ordered PbTe0.25Se0.75 (Pm-3m, No. 221) by HSE06 hybrid DFT (remark: doubtful: it includes the strain energy of another functional's geometry) → energy of mixing from PbSe and PbTe in the Fm-3m structure 25.89 meV/atom
ordered PbTe0.5Se0.5 (P4/mmm, No. 123) by PW91 (remark: doubtful: the cell and its end members may not have kept one structure) → energy of mixing from PbSe and PbTe in the Fm-3m structure 30.76 meV/atom